Computed values

At the PBE level, NaKTe (Pnma, no. 62) shows a rigidity modulus of 10.3 GPa and a Young's modulus of elasticity of 26 GPa.